Within r2SCAN+rVV10, ZnAlSbTe (P3m1, #156) is found to have a cell volume V (12 atoms) of 344.5 Å³.

Within PET-OMAD-S (machine-learned potential), RbAuH2S2 (Pm, #6) is found to have a cell volume V of 126.6 Å³, a number of atoms in the cell of 6 and a volume per atom of 21.10 Å³.

Within PET-OMAD-S (machine-learned potential), Ag2In (R-3m) is found to have a unit cell volume (hexagonal axes) of 167.9 Å³ and a number of atoms in the cell of 9.

Within DFT (r2SCAN), GeSiO4 (Pc) is found to have a unit cell volume of 184.9 Å³ and a number of formula units Z of 2.

KI5O12 (C2, #5) was studied in DFT (r2SCAN), where its unit-cell volume equals 617.8 Å³, its number of formula units Z equals 2 and its volume per atom equals 17.16 Å³.

Within BEEF-vdW, HoIr (Pm-3m, #221) is found to have a unit-cell volume of 40.02 Å³ and a number of atoms in the cell of 2.

CdTiO3 (Imma, #74) was studied in DFT (PBEsol), where its unit-cell volume equals 219.8 Å³ and its number of atoms in the cell equals 20.

Within DFT (PBE), Ga2Zr3N4 (R-3m) is found to have a unit cell volume (hexagonal axes, 27 atoms) of 383.9 Å³.

ScZr3Ge2 (P-4m2) was studied in AM05, where its cell volume equals 116.7 Å³ and its number of formula units Z equals 1.

Mg6S5Se (R3) was studied in MACE-MPA-0 (machine-learned potential), where its conventional cell volume (hexagonal axes, Z = 3) equals 859.5 Å³ and its volume per atom equals 23.88 Å³.

Within DFT (r2SCAN), B1 AlAs is found to have a cell volume of 145.4 Å³ and a number of formula units Z of 4.

WMoS3Te (Imm2, #44) was studied in PBE+D3(BJ), where its unit cell volume equals 461.5 Å³ and its number of atoms in the cell equals 24.

Within rev-vdW-DF2, B20 CoGe is found to have a volume of the conventional unit cell of 100.4 Å³ and a number of formula units Z of 4.

LaRe4B4 (P4_2/n, #86) was studied in DFT (PBE), where its unit cell volume (Z = 2) equals 239.8 Å³.

Ta2Mn (I4/mcm, #140) was studied in MACE-MPA-0 (machine-learned potential), where its unit cell volume equals 192.1 Å³, its number of atoms in the cell equals 12 and its volume per atom equals 16.01 Å³.

Within DFT (r2SCAN), Rb3PdH3 (P4/mmm, #123) is found to have a volume of the unit cell (7 atoms) of 174.4 Å³ and a volume per atom of 24.92 Å³.

Within DFT (PBEsol), ZnAg3 (Pm-3m, #221) is found to have a unit-cell volume (Z = 1) of 63.95 Å³.

Within PET-OMat-S (machine-learned potential), Re3Ni (P6_3/mmc, #194) is found to have a unit cell volume (8 atoms) of 110.8 Å³.

Cu2CdHfO4 (P4mm, #99) was studied in r2SCAN+rVV10, where its conventional cell volume equals 95.13 Å³ and its number of formula units Z equals 1.

Within DFT (r2SCAN), ScTi10As12 (R3m, #160) is found to have a unit cell volume (hexagonal axes, Z = 3) of 1245 Å³.

Within DFT (LDA), BaS2 (I4/mcm, #140) is found to have a unit cell volume of 310.5 Å³, a number of formula units Z of 4 and a volume per atom of 25.87 Å³.

SrMgAl2Si2 (P-3m1, #164) was studied in PET-MAD-S 1.6 (machine-learned potential), where its unit-cell volume equals 123.8 Å³, its number of formula units Z equals 1 and its volume per atom equals 20.63 Å³.

BeCrO4 (I-4, #82) was studied in r2SCAN+U, where its cell volume (Z = 2) equals 177.5 Å³.

Ir5Rh (Amm2) was studied in PET-OMat-S (machine-learned potential), where its cell volume V (12 atoms) equals 173.7 Å³ and its volume per atom equals 14.48 Å³.

Na4Ag2SbBi (Amm2, #38) was studied in SevenNet-l3i5 (machine-learned potential), where its conventional cell volume (Z = 2) equals 441.0 Å³.

Hf2MoO7 (P-1) was studied in r2SCAN+rVV10, where its unit-cell volume equals 475.6 Å³ and its number of atoms in the cell equals 40.

WNb4 (C2/m, #12) was studied in DFT (r2SCAN), where its unit-cell volume equals 174.6 Å³ and its number of atoms in the cell equals 10.

BaRu2Sb2 (I4/mmm, #139) was studied in HSEsol, where its unit-cell volume (10 atoms) equals 231.3 Å³.

Sc2SeS (P6_3/mmc, #194) was studied in DFT (LDA), where its unit cell volume (8 atoms) equals 141.5 Å³.

Within DFT (r2SCAN), HfMoN2 (P-3m1, #164) is found to have a volume of the unit cell of 43.61 Å³ and a number of atoms in the cell of 4.

Within DFT (r2SCAN), Hf5Ge3N (P6_3/mcm, #193) is found to have a unit-cell volume (18 atoms) of 300.1 Å³.

Within PET-OMAD-S (machine-learned potential), CdHg3Sn2Si2P8 (C2, #5) is found to have a cell volume of 734.1 Å³ and a number of formula units Z of 2.